Computed values

[r²SCAN] LaCuBeSi2S7 [P3_1]: conventional cell volume = 744.8 Å³, number of atoms in the cell = 36
[GFN1-xTB (tight binding)] BN (boron nitride) [P-6m2]: unit cell volume = 37.04 Å³, number of formula units Z = 2
[PBEsol] Sn5S2Se2Te [Imm2]: volume of the unit cell = 524.3 Å³, number of atoms in the cell = 20
[r2SCAN+rVV10] La6SiS3Cl2 [C2/m]: unit cell volume (24 atoms) = 627.4 Å³